r2SCAN meta-GGA predicts that wolframite InNbO4 has a volume of the unit cell of 145.1 Å³ and a number of formula units Z of 2.

PBEsol+SOC gives the yttrium palladium silicide YPd2Si2 (I4/mmm, No. 139) a volume of the unit cell (Z = 2) of 166.3 Å³.

r²SCAN+U gives NiGaO3 (Imma) a volume of the unit cell (80 atoms) of 808.0 Å³.

r2SCAN meta-GGA gives Pb2ZnSnTe4 (R3m) a volume of the unit cell (hexagonal axes, Z = 3) of 793.5 Å³.

r2SCAN meta-GGA gives TaNb6Pd intermetallic (Pm-3, No. 200) a volume of the unit cell (Z = 1) of 143.0 Å³.

r2SCAN meta-GGA gives Pb2HfZrO6 (P4/mmm) a volume of the unit cell of 142.5 Å³ and a number of atoms in the cell of 10.

GFN1-xTB (tight binding) predicts that Pb2TeSe (P4/mmm, No. 123) has a volume of the unit cell of 112.9 Å³ and a number of formula units Z of 1.

r²SCAN+rVV10 predicts that the cadmium manganese sulfide Cd2Mn3S5 (R3m, No. 160) has a volume of the unit cell (hexagonal axes, Z = 3) of 679.8 Å³.

r2SCAN meta-GGA predicts that Ta2Nb2Tc intermetallic (I4/mmm, No. 139) has a volume of the unit cell (10 atoms) of 171.1 Å³ and a volume per atom of 17.11 Å³.

r2SCAN meta-GGA predicts that SnSi3C2Ge2 (Amm2, No. 38) has a volume of the unit cell (16 atoms) of 262.2 Å³ and a volume per atom of 16.39 Å³.

PBE+U predicts that the lanthanum chromium osmium oxide La4Cr2Os4O19 (I222, No. 23) has a volume of the unit cell (Z = 2) of 747.6 Å³.

r²SCAN+SOC gives the titanium tungsten germanide Ti2WGe2 (P4/mbm, No. 127) a volume of the unit cell (10 atoms) of 154.8 Å³.